First-principles data

1. trigonal SrCaNiF₆ [P3̄1c, no. 163]: r2SCAN+U net magnetization 0.22 μ_B/atom
2. monoclinic LiCa₂Nb₃O₁₀ [P2₁/c, no. 14]: HSE net magnetization 0.00 μ_B/atom
3. trigonal Hf₂Te [P3̄m1, no. 164]: r2SCAN+D4 net magnetization 0.00 μ_B/atom
4. cubic Fe₃Rh [Pm3̄m, no. 221]: DFT-LDA (remark: not the ground state) net magnetization 0.00 μ_B/atom; vs experimental value: Fe0.75Rh0.25 (alloy): saturation moment per atom = 2.39 μB (0 K)